We ran RPBE on monoclinic yttrium molybdenum oxide (Y2Mo4O15) in P2_1/c, No. 14 and found that its cell volume V (Z = 2) is 753.5 Å³.